Calculated properties

CsScP2S7 (space group C2) / r2SCAN+rVV10 / elastic tensor component C<sub>11</sub>: 68.6 GPa / elastic tensor component C<sub>12</sub>: 13.5 GPa / elastic tensor component C<sub>13</sub>: 10.0 GPa / elastic tensor component C<sub>22</sub>: 42.4 GPa / elastic tensor component C<sub>23</sub>: 7.0 GPa / elastic tensor component C<sub>33</sub>: 23.5 GPa
MgNPS<sub>2</sub> (space group R-3, No. 148) / r2SCAN+rVV10 / V/N: 18.5 Å³/atom
calcite-type BFeO<sub>3</sub>, for T = 300 K / r2SCAN+U / cubic anharmonic force as a percentage of the harmonic force at classical thermal displacements: 13 / percentage contribution of four-phonon processes to the scattering of heat-carrying phonons: 4 / 100 × κ<sub>C</sub>/(κ<sub>P</sub> + κ<sub>C</sub>): 2
Co<sub>2</sub>LaO<sub>6</sub>Y (space group Pmc2<sub>1</sub>, No. 26) / r2SCAN+U / CB1–CB2 separation: 0.00 eV / hole eff. mass: 7.2 mₑ
a-Si<sub>3</sub>N<sub>4</sub>, Se<sub>Si</sub>, site-averaged, E<sub>F</sub> at the VBM, chemical potentials from trigonal Se and elemental Si / r²SCAN (remark: the same calculation in HSE06 failed its lab check in oxides; a learned potential made the glass) / ΔE<sub>f</sub> (charge state +1): 5.67 eV / ΔE<sub>f</sub> (charge state 0): 5.63 eV / ΔE<sub>f</sub> (charge state -1): 7.13 eV
Ga<sub>5</sub>PtTi<sub>6</sub> (space group Immm, No. 71) / r²SCAN / DOS at E<sub>F</sub>: 0.61 per eV per atom
Ag<sub>2</sub>LaPd<sub>5</sub> (space group I4/mmm, No. 139) / r²SCAN / σ<sub>abs</sub>/V for a small spherical nanoparticle in water at λ = 400–700 nm: 16 μm²/μm³ / σ<sub>abs</sub>/V for a small spherical nanoparticle in water at λ = 700–1350 nm: 4.2 μm²/μm³
Cl<sub>2</sub>F<sub>2</sub>HgRb<sub>2</sub> (space group I4/mmm, No. 139) / r2SCAN+rVV10 / formation energy relative to the convex hull: 0.0 meV/atom / cohesive energy: 3.08 eV per atom / mass per unit volume: 4.70 g/cc / ΔE<sub>f</sub> with SOC: -2.101 eV per atom
Al<sub>2</sub>NbNi<sub>2</sub>Rh<sub>3</sub> (space group P3m1, No. 156) / r²SCAN / V/N: 13.9 Å³/atom
CaPtSb<sub>2</sub> (space group P4/nmm, No. 129) / BLYP / DOS within ~0.2 eV of E<sub>F</sub>: 0.421 states/eV per atom
CrMg<sub>2</sub>N<sub>3</sub> (space group Cmc2<sub>1</sub>, No. 36) / r²SCAN / rms displacement u<sub>rms</sub> of N along [100] at T = 298 K: 0.072 Å / r.m.s. amplitude of vibration of nitrogen parallel to the b axis at 298 K: 0.072 Å / rms thermal displacement of N atoms parallel to c at 298 K: 0.083 Å
La3Ta2N6 (space group I4/mmm) / r²SCAN / thermal pressure coefficient along the a axis at room temperature: 4.0 MPa/K / b-axis thermal pressure coefficient at room temperature: 4.0 MPa/K / ∂P<sub>c</sub>/∂T at constant strain at room temperature: 4.3 MPa/K